We ran DFT (r2SCAN) on BiAgCa2S4 (space group Fmm2) and found that its C44 is 22.2 GPa, its C55 is 33.7 GPa and its C66 is 23.5 GPa. We ran HSE06 + SOC on Ag2CdSiSe2S2 (space group C2) and found that its intrinsic S at 900 K is -693 μV/K. We ran rev-vdW-DF2 on Bi2AsTe2SI3 (space group P3m1) and found that its ΔE_f is -0.28 eV per atom. When silver aluminate (space group P63/mmc) (biaxially strained by +2.4% in the (11-20) plane, cell otherwise fixed) is calculated with DFT (PBEsol), the median energy of optical transitions is 4.532 eV, the E(ε) − E(0) is 16.54 meV per atom and the average of the two in-plane principal stresses (tension taken as positive) is 9.829 GPa. When Rb3Bi3ZrS8 (space group R-3m) is calculated with r²SCAN+rVV10, the conduction-band effective mass parallel to the ab plane is 0.30 m₀ and the conduction-band effective mass along c is 3.9 m₀. We ran r²SCAN+rVV10 on BiZn4Sb7 (space group P21) and found that its ρ is 5.88 g cm⁻³, its energy relative to competing phases is 29 meV per atom and its atomization energy per atom is 2.43 eV per atom. When AuAg5Mg3Ca3 (space group Cm) is calculated with hybrid DFT (HSE06), the electronic density of states near the Fermi level (within about 0.4 eV) is 0.404 states/eV per atom and the energy of mixing ΔE_mix (reference states: CaMgAu2 and CaMgAg2, both in space group R-3m) is -5.672 meV per atom. We ran DFT (r2SCAN) on Pd9Ba3SbP2 (space group P-3m1) and found that its nearest-neighbour Pd–P distance is 2.29 Å, its nearest-neighbour Pd–Sb distance is 2.64 Å and its nearest-neighbour Ba–Pd distance is 3.03 Å. We ran DFT (r2SCAN) on Zr2AuGa (space group P4/mmm) and found that its atomic volume is 19.1 Å³/atom. When Gd2USe5 (space group Pnma) is calculated with r²SCAN shifted to the HSE06 gap, the long-wavelength limit of the optical refractive index n_∞ is 2.88, the electronic dielectric constant is 8.32, the refractive index at a wavelength of 589 nm is 3.22, the Δn (long-wavelength limit) is 0.131, the optical anisotropy Δn (589 nm) is 0.300 and the direct absorption onset at α = 1 μm⁻¹ is 1.57 eV. We ran HSE06 + SOC on Pt4Zr2HfSb4 (space group I-42m) and found that its intrinsic a-axis conductivity per unit relaxation time (σ_a/τ) at T = 600 K is 7.5e-05 ×10¹⁸ per Ω m s, its intrinsic a-axis conductivity per unit relaxation time (σ_a/τ) at T = 900 K is 0.0060 ×10¹⁸ per Ω m s, its intrinsic σ/τ along c at 600 K is 4e-05 ×10¹⁸ per Ω m s and its intrinsic σ/τ along c at 900 K is 0.0038 ×10¹⁸ per Ω m s. When rocksalt strontium oxide is calculated with revPBE, the rigidity modulus μ of the isotropic aggregate is 51.9 GPa, the aggregate Young's modulus is 128 GPa, the Poisson coefficient ν in the isotropic approximation is 0.227, the C11 is 144 GPa, the C12 is 45.0 GPa and the C13 is 45.0 GPa. Experiment gives it a shear modulus of 58.69 GPa (rock salt, single crystal, 298 K, Hill average from single-crystal constants, ultrasonic pulse), a Young's modulus of 146.9 GPa (240 K, Hill average of single-crystal elastic constants), a Poisson's ratio of 0.21, a C11 of 175.47 GPa (rock salt, 298 K) and a C12 of 45 GPa (NaCl type, single crystal, 298 K). We ran rSCAN on GaAlCu2SSe3 (space group P1) (remark: doubtful: it includes the strain energy of another functional's geometry) and found that its ΔE_f is -0.71 eV per atom. When Mo on As's site in PbAs2O6 (space group P-31m) is calculated with r²SCAN with HSE06 band edges, the E_ZPL (electron capture, initial charge +1) is 2.20 eV, the Franck–Condon relaxation energy on electron trapping by the +1 charge state is 0.77 eV, the mean phonon energy of the q → q − 1 electron-capture transition with q = +1 is 66 meV, the lower bound on the Huang–Rhys factor S for electron capture in charge state +1 is 11.6, the classical activation energy for non-radiative electron capture by a centre of charge +1 is 0.67 eV and the emission peak energy for radiative electron capture in charge state +1 is 1.44 eV. We ran r²SCAN+rVV10 on CdSr2Br6 (space group P-3) and found that its nearest-neighbour Cd–Br distance is 2.82 Å and its nearest-neighbour Sr–Br distance is 3.10 Å. We ran PBEsol+DMFT on CoV (space group Pm-3m) (+1% uniaxial strain along [110]) and found that its maximum long-time d-shell magnetic moment in the paramagnetic phase is 0.742 μ_B, its largest instantaneous d-electron local moment is 1.960 μ_B and its quasiparticle mass enhancement is 2.056. When LuSF (space group R-3m) is calculated with DFT (r2SCAN), the root-mean-square displacement of Lu along one axis at 0 K is 0.033 Å, the root-mean-square displacement of S along one axis at 0 K is 0.049 Å and the root-mean-square displacement of F along one axis at 0 K is 0.062 Å. We ran hybrid DFT (HSE06) on BiCs2SbTe4 (space group Pm) (1:1 superlattice) and found that its average distance from Sb to its 6 nearest neighbors is 3.099 Å and its average distance from Bi to its 6 nearest neighbors is 3.159 Å. We ran DFT (r2SCAN) on zinc molybdate (space group P21/c) (evaluated at temperature T = 300 K) and found that its 50% thermal conductivity accumulation frequency at 100 nm grain size is 49 cm-1 and its 90% thermal conductivity accumulation frequency at 100 nm grain size is 195 cm-1. When AgYSeS (space group P3m1) (3:3 superlattice) is calculated with DFT (r2SCAN), the average ε_∞ is 6.622, the long-wavelength refractive index n_∞ averaged over polarisation directions is 2.573 and the signed birefringence (n_ε − n_ω) is -0.012. We ran HSE06 + SOC on AlAs0.875Sb0.125/In0.25Al0.125Ga0.625As on AlAs0.875Sb0.125(001) and found that its ΔE_c (In0.25Al0.125Ga0.625As relative to AlAs0.875Sb0.125) is -0.332 eV, its ΔE_v (AlAs0.875Sb0.125 relative to In0.25Al0.125Ga0.625As) is -0.310 eV, its theoretical E_g(AlAs0.875Sb0.125) is 1.745 eV and its theoretical E_g(In0.25Al0.125Ga0.625As) is 1.103 eV. When PtNd2BaO5 (space group P4/mbm) (evaluated at temperature T = 600 K) is calculated with DFT (r2SCAN), the lattice thermal conductivity along the a axis within a single 100 nm grain is 1.5 W/(m K), the κ_L along b in a single 100 nm grain is 1.5 W/(m K) and the lattice thermal conductivity along the c axis within a single 100 nm grain is 1.8 W/(m K). When WSc6N8(210) (space group Fm-3m) is calculated with DFT (r2SCAN), the surface energy is 1.87 J/m2. When BaSiPO4N (space group P3221) is calculated with r²SCAN+rVV10, the ΔE_f is -2.57 eV per atom.